Computed values

Crystal & Space group & Theory & net magnetic moment μ [μB/atom] \\
\hline
Ti$_3$SiN$_4$ & Pm$\bar{3}$m, No. 221 & DFT-r2SCAN & 0.00 \\
PaSc$_2$Rb$_3$Te$_6$ & C2/m, No. 12 & r2SCAN+rVV10 & 0.00 \\
ReSe2Cl12 & Fdd2 & r2SCAN+rVV10 & 0.00 \\
LaTa2N4 & Cmcm & DFT-r2SCAN & 0.00 \\
CoMg$_3$La$_4$ & P4/mmm, No. 123 & DFT-r2SCAN & 0.16 \\
Ca4Ga5As & R-3m & DFT-r2SCAN & 0.00 \\
GaLaN & P4/nmm, No. 129 & DFT (LDA) & 0.00 \\
YbCrTeO6 & P-31c & r2SCAN+U & 0.00 \\